Task: estimate the r2SCAN meta-GGA result for ZnIn$_2$SnP$_4$ (space group I-42m, no. 121) (at 600 K).
Answer: cubic anharmonicity of the forces at classical thermal amplitudes as a percentage of the harmonic term 24, 100 × τ$_{4ph}$⁻¹/τ$_{total}$⁻¹ for heat-carrying modes 32 and 100 × κ$_C$/(κ$_P$ + κ$_C$) 1

Q: What does r2SCAN meta-GGA give for Sr$_2$MgMoO$_6$ (space group I4/m, no. 87) (at 300 K)?
A: The cubic anharmonicity of the forces at classical thermal amplitudes as a percentage of the harmonic term is 15, the 100 × τ$_{4ph}$⁻¹/τ$_{total}$⁻¹ for heat-carrying modes is 18 and the 100 × κ$_C$/(κ$_P$ + κ$_C$) is 19.

Task: estimate the r2SCAN meta-GGA result for InBS2 (space group R-3m) (at 300 K).
Answer: cubic anharmonicity of the forces at classical thermal amplitudes as a percentage of the harmonic term 16, 100 × τ$_{4ph}$⁻¹/τ$_{total}$⁻¹ for heat-carrying modes 19 and 100 × κ$_C$/(κ$_P$ + κ$_C$) 45

Q: What does r2SCAN+U give for α-TiO (at 600 K)?
A: The cubic anharmonicity of the forces at classical thermal amplitudes as a percentage of the harmonic term is 20, the 100 × τ$_{4ph}$⁻¹/τ$_{total}$⁻¹ for heat-carrying modes is 7 and the 100 × κ$_C$/(κ$_P$ + κ$_C$) is 3.

Q: What does r2SCAN+rVV10 give for Ba2ScAlSe5 (space group Cmc2_1) (evaluated at temperature T = 300 K)?
A: The cubic anharmonicity of the forces at classical thermal amplitudes as a percentage of the harmonic term is 19, the 100 × τ$_{4ph}$⁻¹/τ$_{total}$⁻¹ for heat-carrying modes is 7 and the 100 × κ$_C$/(κ$_P$ + κ$_C$) is 7.

Task: estimate the r2SCAN meta-GGA result for Ti3SiC2 (space group P63/mmc) (at 300 K).
Answer: cubic anharmonicity of the forces at classical thermal amplitudes as a percentage of the harmonic term 12, 100 × τ$_{4ph}$⁻¹/τ$_{total}$⁻¹ for heat-carrying modes 4 and 100 × κ$_C$/(κ$_P$ + κ$_C$) 1

Task: estimate the r2SCAN meta-GGA result for Ag2CoCr2S6 (space group C2/m) (at 300 K).
Answer: cubic anharmonicity of the forces at classical thermal amplitudes as a percentage of the harmonic term 18, 100 × τ$_{4ph}$⁻¹/τ$_{total}$⁻¹ for heat-carrying modes 16 and 100 × κ$_C$/(κ$_P$ + κ$_C$) 2

Task: estimate the r2SCAN+U result for eveite Mn$_2$(AsO$_4$)(OH) (at 300 K).
Answer: cubic anharmonicity of the forces at classical thermal amplitudes as a percentage of the harmonic term 17

Task: estimate the r2SCAN meta-GGA result for KCaBe$_2$(BO$_3$)$_2$F (space group P-31c, no. 163) (at 600 K).
Answer: cubic anharmonicity of the forces at classical thermal amplitudes as a percentage of the harmonic term 19, 100 × τ$_{4ph}$⁻¹/τ$_{total}$⁻¹ for heat-carrying modes 20 and 100 × κ$_C$/(κ$_P$ + κ$_C$) 30

Q: What does r2SCAN meta-GGA give for Ba$_2$Cu(PO$_4$)$_2$ (space group C2/m, no. 12) (at 300 K)?
A: The cubic anharmonicity of the forces at classical thermal amplitudes as a percentage of the harmonic term is 14, the 100 × τ$_{4ph}$⁻¹/τ$_{total}$⁻¹ for heat-carrying modes is 18 and the 100 × κ$_C$/(κ$_P$ + κ$_C$) is 6.

Task: estimate the r2SCAN meta-GGA result for CaBi(BO$_3$)$_2$ (space group R-3, no. 148) (at 300 K).
Answer: cubic anharmonicity of the forces at classical thermal amplitudes as a percentage of the harmonic term 16, 100 × τ$_{4ph}$⁻¹/τ$_{total}$⁻¹ for heat-carrying modes 8 and 100 × κ$_C$/(κ$_P$ + κ$_C$) 8

Q: What does r2SCAN meta-GGA give for BaC$_2$O$_2$N$_2$ (space group R-3c, no. 167) (at 300 K)?
A: The cubic anharmonicity of the forces at classical thermal amplitudes as a percentage of the harmonic term is 11, the 100 × τ$_{4ph}$⁻¹/τ$_{total}$⁻¹ for heat-carrying modes is 20 and the 100 × κ$_C$/(κ$_P$ + κ$_C$) is 16.

Task: estimate the r2SCAN meta-GGA result for RhSi2O(PO4)3 (space group P321) (at 600 K).
Answer: cubic anharmonicity of the forces at classical thermal amplitudes as a percentage of the harmonic term 18

Q: What does r2SCAN meta-GGA give for HoMoO4F (space group P21/c) (at 300 K)?
A: The cubic anharmonicity of the forces at classical thermal amplitudes as a percentage of the harmonic term is 14, the 100 × τ$_{4ph}$⁻¹/τ$_{total}$⁻¹ for heat-carrying modes is 15 and the 100 × κ$_C$/(κ$_P$ + κ$_C$) is 14.

Task: estimate the r2SCAN meta-GGA result for ω-Hf (at 600 K).
Answer: cubic anharmonicity of the forces at classical thermal amplitudes as a percentage of the harmonic term 18, 100 × τ$_{4ph}$⁻¹/τ$_{total}$⁻¹ for heat-carrying modes 19 and 100 × κ$_C$/(κ$_P$ + κ$_C$) 2

Q: What does r2SCAN+rVV10 give for NaDySe$_2$ (space group R-3m, no. 166) (at 300 K)?
A: The cubic anharmonicity of the forces at classical thermal amplitudes as a percentage of the harmonic term is 21, the 100 × τ$_{4ph}$⁻¹/τ$_{total}$⁻¹ for heat-carrying modes is 12 and the 100 × κ$_C$/(κ$_P$ + κ$_C$) is 3.

Q: What does r2SCAN meta-GGA give for VS (space group P6$_3$/mmc, no. 194) (at 600 K)?
A: The cubic anharmonicity of the forces at classical thermal amplitudes as a percentage of the harmonic term is 23, the 100 × τ$_{4ph}$⁻¹/τ$_{total}$⁻¹ for heat-carrying modes is 13 and the 100 × κ$_C$/(κ$_P$ + κ$_C$) is 2.

Task: estimate the r2SCAN+U result for BaCo$_2$V$_2$O$_8$ (space group I4$_1$/acd, no. 142) (at 300 K).
Answer: cubic anharmonicity of the forces at classical thermal amplitudes as a percentage of the harmonic term 15, 100 × τ$_{4ph}$⁻¹/τ$_{total}$⁻¹ for heat-carrying modes 8 and 100 × κ$_C$/(κ$_P$ + κ$_C$) 23

Task: estimate the r2SCAN meta-GGA result for B2 VRu (space group Pm-3m, no. 221) (at 600 K).
Answer: cubic anharmonicity of the forces at classical thermal amplitudes as a percentage of the harmonic term 20, 100 × τ$_{4ph}$⁻¹/τ$_{total}$⁻¹ for heat-carrying modes 19 and 100 × κ$_C$/(κ$_P$ + κ$_C$) 2

Q: What does r2SCAN meta-GGA give for Pr$_3$Si$_2$O$_8$Cl (space group C2/c, no. 15) (at 600 K)?
A: The cubic anharmonicity of the forces at classical thermal amplitudes as a percentage of the harmonic term is 20, the 100 × τ$_{4ph}$⁻¹/τ$_{total}$⁻¹ for heat-carrying modes is 21 and the 100 × κ$_C$/(κ$_P$ + κ$_C$) is 45.

Task: estimate the r2SCAN+rVV10 result for CuBe$_2$GaTe$_4$ (space group I-42m, no. 121) (at 300 K).
Answer: cubic anharmonicity of the forces at classical thermal amplitudes as a percentage of the harmonic term 18, 100 × τ$_{4ph}$⁻¹/τ$_{total}$⁻¹ for heat-carrying modes 11 and 100 × κ$_C$/(κ$_P$ + κ$_C$) 0.00

Task: estimate the r2SCAN meta-GGA result for Ca$_3$Y$_2$Si$_3$O$_{12}$ (space group Ia-3d, no. 230) (at 300 K).
Answer: cubic anharmonicity of the forces at classical thermal amplitudes as a percentage of the harmonic term 14, 100 × τ$_{4ph}$⁻¹/τ$_{total}$⁻¹ for heat-carrying modes 7 and 100 × κ$_C$/(κ$_P$ + κ$_C$) 32

Task: estimate the r2SCAN meta-GGA result for BaNd$_2$PdO$_5$ (space group P4/mbm, no. 127) (at 600 K).
Answer: cubic anharmonicity of the forces at classical thermal amplitudes as a percentage of the harmonic term 22, 100 × τ$_{4ph}$⁻¹/τ$_{total}$⁻¹ for heat-carrying modes 18 and 100 × κ$_C$/(κ$_P$ + κ$_C$) 31

Q: What does r2SCAN meta-GGA give for CoAsS (space group P2$_1$3, no. 198) (at 600 K)?
A: The cubic anharmonicity of the forces at classical thermal amplitudes as a percentage of the harmonic term is 16, the 100 × τ$_{4ph}$⁻¹/τ$_{total}$⁻¹ for heat-carrying modes is 5 and the 100 × κ$_C$/(κ$_P$ + κ$_C$) is 1.

Q: What does r2SCAN+rVV10 give for ordered Hg$_{0.5}$Zn$_{0.5}$Te (space group Cm, no. 8) (at 300 K)?
A: The cubic anharmonicity of the forces at classical thermal amplitudes as a percentage of the harmonic term is 25, the 100 × τ$_{4ph}$⁻¹/τ$_{total}$⁻¹ for heat-carrying modes is 30 and the 100 × κ$_C$/(κ$_P$ + κ$_C$) is 9.

Q: What does r2SCAN meta-GGA give for Pr$_2$Sn$_2$O$_7$ pyrochlore (at 600 K)?
A: The cubic anharmonicity of the forces at classical thermal amplitudes as a percentage of the harmonic term is 20, the 100 × τ$_{4ph}$⁻¹/τ$_{total}$⁻¹ for heat-carrying modes is 14 and the 100 × κ$_C$/(κ$_P$ + κ$_C$) is 18.

Task: estimate the r2SCAN+U result for La$_2$MnO$_6$ (space group C2/c, no. 15) (at 600 K).
Answer: cubic anharmonicity of the forces at classical thermal amplitudes as a percentage of the harmonic term 22, 100 × τ$_{4ph}$⁻¹/τ$_{total}$⁻¹ for heat-carrying modes 20 and 100 × κ$_C$/(κ$_P$ + κ$_C$) 27

Q: What does r2SCAN meta-GGA give for SrMgSi (space group Pnma, no. 62) (at 300 K)?
A: The cubic anharmonicity of the forces at classical thermal amplitudes as a percentage of the harmonic term is 18, the 100 × τ$_{4ph}$⁻¹/τ$_{total}$⁻¹ for heat-carrying modes is 5 and the 100 × κ$_C$/(κ$_P$ + κ$_C$) is 4.

Q: What does r2SCAN meta-GGA give for Sr$_2$MnN$_3$ (space group P-1, no. 2) (at 300 K)?
A: The cubic anharmonicity of the forces at classical thermal amplitudes as a percentage of the harmonic term is 15, the 100 × τ$_{4ph}$⁻¹/τ$_{total}$⁻¹ for heat-carrying modes is 6 and the 100 × κ$_C$/(κ$_P$ + κ$_C$) is 6.

Task: estimate the r2SCAN+rVV10 result for Pt(SO$_4$)$_2$ (space group C2/m, no. 12) (at 300 K).
Answer: cubic anharmonicity of the forces at classical thermal amplitudes as a percentage of the harmonic term 13

Task: estimate the r2SCAN+rVV10 result for Sr3BiP (space group Pnma) (at 300 K).
Answer: cubic anharmonicity of the forces at classical thermal amplitudes as a percentage of the harmonic term 20, 100 × τ$_{4ph}$⁻¹/τ$_{total}$⁻¹ for heat-carrying modes 14 and 100 × κ$_C$/(κ$_P$ + κ$_C$) 14

Q: What does r2SCAN meta-GGA give for stannite-type copper zinc germanium sulfide (evaluated at temperature T = 300 K)?
A: The cubic anharmonicity of the forces at classical thermal amplitudes as a percentage of the harmonic term is 21, the 100 × τ$_{4ph}$⁻¹/τ$_{total}$⁻¹ for heat-carrying modes is 15 and the 100 × κ$_C$/(κ$_P$ + κ$_C$) is 2.